First-principles data

GFN1-xTB (tight binding) gives RePd8 (space group I4/mmm) (remark: without LO-TO splitting) a highest Γ-point phonon frequency of 172 1/cm.